crystal; symmetry; functional; result
Ca3 Cu4 Sr1; P3m1; PBEsol; "cell volume 213.2 Å³; number of formula units Z 1"
Cs2 F1 O3 P1; Pnma; r2SCAN; "cell volume 584.8 Å³; number of formula units Z 4; volume per atom 20.89 Å³"
C1 Gd2; R-3m; PBEsol; cell volume (hexagonal axes, 9 atoms) 204.0 Å³
NdSF; P4/nmm; r2SCAN; "cell volume 106.6 Å³; number of atoms in the cell 6"
monoclinic Ba2BiTaO6; -; LDA; "cell volume 303.9 Å³; number of formula units Z 2"
Au1 Fe4 Rh1; F-43m; r2SCAN; "cell volume 315.4 Å³; number of atoms in the cell 24"
Al3 In2 N6 Sc1; P31m; MACE-MPA-0 (machine-learned potential); cell volume (12 atoms) 155.0 Å³
Al1 In3 O6; R3; r2SCAN; "cell volume (hexagonal axes) 345.9 Å³; number of formula units Z 3; volume per atom 11.53 Å³"
Pd1 Se1; P4_2/mbc; optB86b-vdW; "cell volume 965.8 Å³; number of atoms in the cell 48"
CuAl2Ru2; P4/m; PBEsol; "cell volume 130.5 Å³; number of atoms in the cell 10"
C3 Cu2 K2 Si1; I4mm; r2SCAN; cell volume (16 atoms) 410.0 Å³
Ba6 H26 Mg7; Immm; r2SCAN; cell volume (78 atoms) 1025 Å³
zinc-blende GaN; F-43m; r2SCAN; "cell volume (Z = 4) 91.00 Å³; volume per atom 11.37 Å³"
Al1 In1 Se2; Cm; PET-OMAD-S (machine-learned potential); "cell volume 411.4 Å³; number of atoms in the cell 16"
Cs1 Hg1 Sc1 Se3; P3m1; HSEsol; cell volume (6 atoms) 170.9 Å³
Hf1 N1 Zr2; C2; OFR2; "cell volume 282.7 Å³; number of formula units Z 4"
Rh2O3(II)-type In2O3; -; SevenNet-l3i5+D3(BJ) (machine-learned potential); "cell volume 252.5 Å³; number of atoms in the cell 20"
Pb1 Sn1 Te2; R-3m; PBE; "cell volume (hexagonal axes) 408.9 Å³; number of formula units Z 3"
Hg1 Mg2 Se4 Zn1; I-42m; r²SCAN+rVV10; "cell volume 411.2 Å³; number of atoms in the cell 16; volume per atom 25.70 Å³"
Gd2MoO5; C2/m; r2SCAN; "cell volume (Z = 12) 1310 Å³; volume per atom 13.65 Å³"
LaYV2O6; P-3m1; SevenNet-l3i5 (machine-learned potential); "cell volume 140.2 Å³; number of formula units Z 1; volume per atom 14.02 Å³"
Cu1 Gd2 O4; I4/mmm; PBEsol; cell volume (14 atoms) 175.0 Å³
Ge4 Pb1 Se1 Te4; R3m; vdW-DF-cx; "cell volume (hexagonal axes) 813.6 Å³; number of formula units Z 3"
K2 O3 Se1; P-3; HSE06; "cell volume (Z = 2) 232.7 Å³; volume per atom 19.39 Å³"